DFT results

We ran r²SCAN+rVV10 on SrHfTe3 (space group Pnma, orthorhombic) and found that its nearest-neighbour bond length d(Hf–Te) is 2.80 Å and its nearest-neighbour bond length d(Sr–Te) is 3.40 Å.
When FrFe2Cl6 (space group C2) is calculated with r²SCAN+U+rVV10, the nearest-neighbour bond length d(Fe–Cl) is 2.17 Å and the nearest-neighbour bond length d(Fr–Cl) is 3.47 Å.